tetragonal PtS, free holes | r²SCAN + SOC (remark: The undoped crystal's own electrons and holes change the coefficient by 10 μV/K or more up to 10¹⁸ per cm³ at 600 K and up to 10¹⁹ at 900 K, and the second set's often at heavier doping and lower temperature too. Those values, of which some even have their sign reversed, hang on the gap, and on giving electrons and holes the same relaxation time. r2SCAN usually makes a gap too narrow. HSE06 gives these bands a gap of 1.48 eV) | S (300 K, doping 1e+18 cm⁻³) 476 μV/K | S (300 K, doping 1e+19 cm⁻³) 286 μV/K | S (300 K, doping 1e+20 cm⁻³) 148 μV/K | S (300 K, doping 1e+21 cm⁻³) 78 μV/K
ZrCu2P2 [P-3m1], electrons | r²SCAN + SOC (remark: The undoped crystal's own electrons and holes change the coefficient by 10 μV/K or more up to 10²¹ per cm³ at 300 K, up to 10²¹ at 600 K and up to 10²¹ at 900 K, and the second set's often at heavier doping and lower temperature too. Those values hang on the overlap, and on giving electrons and holes the same relaxation time. r2SCAN can close a real gap. HSE06 gives these bands no gap) | S (300 K, doping 1e+18 cm⁻³) -2 μV/K | S (300 K, doping 1e+19 cm⁻³) -2 μV/K | S (300 K, doping 1e+20 cm⁻³) -3 μV/K | S (300 K, doping 1e+21 cm⁻³) -5 μV/K
PaOBr3 [C2/m, monoclinic], free holes | HSE06 + SOC | S (300 K, doping 1e+18 cm⁻³) 636 μV/K | S (300 K, doping 1e+19 cm⁻³) 438 μV/K | S (300 K, doping 1e+20 cm⁻³) 242 μV/K | S (300 K, doping 1e+21 cm⁻³) 64 μV/K
sodium tin oxide Na4SnO3 [Cc, monoclinic], free holes | HSE06 + SOC | S (300 K, doping 1e+18 cm⁻³) 606 μV/K | S (300 K, doping 1e+19 cm⁻³) 408 μV/K | S (300 K, doping 1e+20 cm⁻³) 218 μV/K | S (300 K, doping 1e+21 cm⁻³) 76 μV/K
CaSb2Te4 [R-3m], holes | HSE06 + SOC | S (300 K, doping 1e+18 cm⁻³) 349 μV/K | S (300 K, doping 1e+19 cm⁻³) 184 μV/K | S (300 K, doping 1e+20 cm⁻³) 82 μV/K
kesterite-type Cu2ZnSnSe4, free holes | r²SCAN + SOC (remark: The undoped crystal's own electrons and holes change the coefficient by 10 μV/K or more up to 10¹⁹ per cm³ at 300 K, up to 10²⁰ at 600 K and up to 10²⁰ at 900 K, and the second set's often at heavier doping and lower temperature too. Those values, of which some even have their sign reversed, hang on the gap, and on giving electrons and holes the same relaxation time. r2SCAN usually makes a gap too narrow. HSE06 gives these bands a gap of 0.75 eV) | S (300 K, doping 1e+18 cm⁻³) -22 μV/K | S (300 K, doping 1e+19 cm⁻³) 273 μV/K | S (300 K, doping 1e+20 cm⁻³) 162 μV/K | S (300 K, doping 1e+21 cm⁻³) 65 μV/K
ordered Hg0.5Zn0.5O [R-3m, rhombohedral], n-type carriers | HSE06 + SOC | S (300 K, doping 1e+18 cm⁻³) -386 μV/K | S (300 K, doping 1e+19 cm⁻³) -201 μV/K | S (300 K, doping 1e+20 cm⁻³) -114 μV/K | S (300 K, doping 1e+21 cm⁻³) -46 μV/K
PbSb2O6-type CaSb2O6 [P-31m, trigonal], free holes | r²SCAN + SOC | S (300 K, doping 1e+18 cm⁻³) 754 μV/K | S (300 K, doping 1e+19 cm⁻³) 556 μV/K | S (300 K, doping 1e+20 cm⁻³) 360 μV/K | S (300 K, doping 1e+21 cm⁻³) 181 μV/K
ordered Bi2Te1.5S1.5 [R3m, rhombohedral], n-type carriers | HSE06 + SOC | S (300 K, doping 1e+19 cm⁻³) -99 μV/K | S (300 K, doping 1e+20 cm⁻³) -43 μV/K
ordered Ba0.5Sr1.5Si [Pmc21, orthorhombic], free holes | HSE06 + SOC | S (300 K, doping 1e+18 cm⁻³) 421 μV/K | S (300 K, doping 1e+19 cm⁻³) 229 μV/K | S (300 K, doping 1e+20 cm⁻³) 79 μV/K
Ga2AlTe3 [C2/m], electrons | HSE06 + SOC | S (300 K, doping 1e+18 cm⁻³) -501 μV/K | S (300 K, doping 1e+19 cm⁻³) -311 μV/K | S (300 K, doping 1e+20 cm⁻³) -154 μV/K | S (300 K, doping 1e+21 cm⁻³) -57 μV/K
NaTmS2 [R-3m], electrons | r²SCAN + SOC | S (300 K, doping 1e+18 cm⁻³) -535 μV/K | S (300 K, doping 1e+19 cm⁻³) -339 μV/K | S (300 K, doping 1e+20 cm⁻³) -156 μV/K | S (300 K, doping 1e+21 cm⁻³) -43 μV/K
ThB2O5 [C2/c, monoclinic], free holes | r²SCAN + SOC | S (300 K, doping 1e+18 cm⁻³) 692 μV/K | S (300 K, doping 1e+19 cm⁻³) 495 μV/K | S (300 K, doping 1e+20 cm⁻³) 301 μV/K | S (300 K, doping 1e+21 cm⁻³) 134 μV/K
In3HfF7 [Cm], holes | HSE06 + SOC | S (300 K, doping 1e+18 cm⁻³) 648 μV/K | S (300 K, doping 1e+19 cm⁻³) 450 μV/K | S (300 K, doping 1e+20 cm⁻³) 253 μV/K | S (300 K, doping 1e+21 cm⁻³) 69 μV/K
m-Li2ZrO3, free holes | r²SCAN + SOC | S (300 K, doping 1e+18 cm⁻³) 668 μV/K | S (300 K, doping 1e+19 cm⁻³) 472 μV/K | S (300 K, doping 1e+20 cm⁻³) 285 μV/K | S (300 K, doping 1e+21 cm⁻³) 151 μV/K
Y6Ge3S14 [P3, trigonal], free holes | r²SCAN + SOC (remark: The undoped crystal's own electrons and holes change the coefficient by 10 μV/K or more up to 10¹⁸ per cm³ at 900 K, and the second set's often at heavier doping and lower temperature too. Those values hang on the gap, and on giving electrons and holes the same relaxation time. r2SCAN usually makes a gap too narrow. HSE06 gives these bands a gap of 1.98 eV; The holes are so heavy that they may hop rather than move in bands, which the calculation assumes) | S (300 K, doping 1e+18 cm⁻³) 741 μV/K | S (300 K, doping 1e+19 cm⁻³) 542 μV/K | S (300 K, doping 1e+20 cm⁻³) 343 μV/K | S (300 K, doping 1e+21 cm⁻³) 132 μV/K
SrSnF4 [P4/nmm], holes | HSE06 + SOC | S (300 K, doping 1e+18 cm⁻³) 740 μV/K | S (300 K, doping 1e+19 cm⁻³) 542 μV/K | S (300 K, doping 1e+20 cm⁻³) 344 μV/K | S (300 K, doping 1e+21 cm⁻³) 150 μV/K
barium magnesium oxide BaMgO2 [P3121, trigonal], free holes | HSE06 + SOC (remark: The holes are so heavy that they may hop rather than move in bands, which the calculation assumes) | S (300 K, doping 1e+18 cm⁻³) 773 μV/K | S (300 K, doping 1e+19 cm⁻³) 575 μV/K | S (300 K, doping 1e+20 cm⁻³) 377 μV/K | S (300 K, doping 1e+21 cm⁻³) 180 μV/K
zinc gallium oxide ZnGa2O4 [Imma, orthorhombic], free holes | HSE06 + SOC | S (300 K, doping 1e+18 cm⁻³) 742 μV/K | S (300 K, doping 1e+19 cm⁻³) 544 μV/K | S (300 K, doping 1e+20 cm⁻³) 346 μV/K | S (300 K, doping 1e+21 cm⁻³) 146 μV/K
BaAgBiSe3 [P21/m], electrons | HSE06 + SOC | S (300 K, doping 1e+18 cm⁻³) -436 μV/K | S (300 K, doping 1e+19 cm⁻³) -243 μV/K | S (300 K, doping 1e+20 cm⁻³) -77 μV/K | S (300 K, doping 1e+21 cm⁻³) -4 μV/K
ordered CuAlTe1.5Se0.5 [C2, monoclinic], n-type carriers | r²SCAN + SOC | S (300 K, doping 1e+18 cm⁻³) -280 μV/K | S (300 K, doping 1e+19 cm⁻³) -115 μV/K | S (300 K, doping 1e+20 cm⁻³) -68 μV/K
RbBrO3 [R3m, rhombohedral], free holes | r²SCAN + SOC | S (300 K, doping 1e+18 cm⁻³) 626 μV/K | S (300 K, doping 1e+19 cm⁻³) 428 μV/K | S (300 K, doping 1e+20 cm⁻³) 236 μV/K | S (300 K, doping 1e+21 cm⁻³) 87 μV/K
ZnH4C4O4 [C2/c], electrons | HSE06 + SOC | S (300 K, doping 1e+18 cm⁻³) -735 μV/K | S (300 K, doping 1e+19 cm⁻³) -537 μV/K | S (300 K, doping 1e+20 cm⁻³) -340 μV/K | S (300 K, doping 1e+21 cm⁻³) -152 μV/K
gray As, free holes | HSE06 + SOC | S (300 K, doping 1e+18 cm⁻³) 9 μV/K | S (300 K, doping 1e+19 cm⁻³) 9 μV/K | S (300 K, doping 1e+20 cm⁻³) 8 μV/K | S (300 K, doping 1e+21 cm⁻³) 9 μV/K
ordered GeSe0.75S0.25 [P-1, triclinic], free holes | HSE06 + SOC | S (300 K, doping 1e+18 cm⁻³) 524 μV/K | S (300 K, doping 1e+19 cm⁻³) 329 μV/K | S (300 K, doping 1e+20 cm⁻³) 161 μV/K | S (300 K, doping 1e+21 cm⁻³) 55 μV/K
barium silver telluride Ba3Ag2Te4 [C2/m, monoclinic], free holes | r²SCAN + SOC | S (300 K, doping 1e+18 cm⁻³) 440 μV/K | S (300 K, doping 1e+19 cm⁻³) 256 μV/K | S (300 K, doping 1e+20 cm⁻³) 132 μV/K | S (300 K, doping 1e+21 cm⁻³) 39 μV/K
BaCa2P2 [P-3m1], holes | r²SCAN + SOC | S (300 K, doping 1e+18 cm⁻³) 751 μV/K | S (300 K, doping 1e+19 cm⁻³) 552 μV/K | S (300 K, doping 1e+20 cm⁻³) 355 μV/K | S (300 K, doping 1e+21 cm⁻³) 167 μV/K
K2PtCl4 [P4/mmm], holes | HSE06 + SOC | S (300 K, doping 1e+18 cm⁻³) 725 μV/K | S (300 K, doping 1e+19 cm⁻³) 527 μV/K | S (300 K, doping 1e+20 cm⁻³) 328 μV/K | S (300 K, doping 1e+21 cm⁻³) 126 μV/K
tin sulfide Sn3S4 [R-3m, rhombohedral], n-type carriers | r²SCAN + SOC (remark: The undoped crystal's own electrons and holes change the coefficient by 10 μV/K or more up to 10²¹ per cm³ at 300 K, up to 10²¹ at 600 K and up to 10²¹ at 900 K, and the second set's often at heavier doping and lower temperature too. Those values, of which some even have their sign reversed, hang on the overlap, and on giving electrons and holes the same relaxation time. r2SCAN can close a real gap. HSE06 gives these bands no gap) | S (300 K, doping 1e+18 cm⁻³) 13 μV/K | S (300 K, doping 1e+19 cm⁻³) 12 μV/K | S (300 K, doping 1e+20 cm⁻³) 10 μV/K | S (300 K, doping 1e+21 cm⁻³) -8 μV/K
HgCd2Se2S [Cmc21, orthorhombic], free holes | HSE06 + SOC | S (300 K, doping 1e+18 cm⁻³) 502 μV/K | S (300 K, doping 1e+19 cm⁻³) 309 μV/K | S (300 K, doping 1e+20 cm⁻³) 138 μV/K | S (300 K, doping 1e+21 cm⁻³) 50 μV/K
β-Hg(IO3)2, n-type carriers | HSE06 + SOC | S (300 K, doping 1e+18 cm⁻³) -561 μV/K | S (300 K, doping 1e+19 cm⁻³) -365 μV/K | S (300 K, doping 1e+20 cm⁻³) -187 μV/K | S (300 K, doping 1e+21 cm⁻³) -60 μV/K
Ba3SrSi2 [Pmc21], holes | HSE06 + SOC | S (300 K, doping 1e+18 cm⁻³) 478 μV/K | S (300 K, doping 1e+19 cm⁻³) 283 μV/K | S (300 K, doping 1e+20 cm⁻³) 120 μV/K | S (300 K, doping 1e+21 cm⁻³) 64 μV/K